ilmenite-type NiMnO3, under biaxial strain of -3% in the (0001) plane by hybrid DFT (HSE06) → highest spin magnetic moment among all atomic sites 2.626 Bohr magnetons, strain energy 23.11 meV/atom, mean biaxial stress (tension positive) -13.52 GPa; vs lab value: unstrained NiMnO3 (R-3): ordered moment 2.2 μB (for Mn, neutron diffraction)
FeS6F2 in P-1, antiferromagnetic order between adjacent (100) planes by hybrid DFT (HSE06) → highest spin magnetic moment among all atomic sites 3.664 Bohr magnetons